DFT results

Ba-Rh-Ga compound BaRh2Ga [Pmmn, orthorhombic] by r²SCAN+rVV10 -> net moment per formula unit 0.00 μB
PoO2 [Fm-3m, cubic] by r2SCAN -> net moment per formula unit 0.00 μB
potassium indium iron oxide (K2In2Fe2O7) [P-31m, trigonal] by r2SCAN -> net moment per formula unit 0.00 μB
hafnium zirconium tin boride (HfZr6Sn3B8) [P-6m2, hexagonal] by PBEsol -> net moment per formula unit 0.00 μB
thallium zirconium oxide (Tl2ZrO3) [P21/m, monoclinic] by r2SCAN -> net moment per formula unit 0.00 μB
MgSb2O4 [P21/c, monoclinic] by r2SCAN -> net moment per formula unit 0.00 μB
RbRh2P2 [I4/mmm] by r²SCAN+rVV10 -> net moment per formula unit 0.00 μB
YTe3 [Cmcm] by vdW-DF-cx -> net moment per formula unit 0.00 μB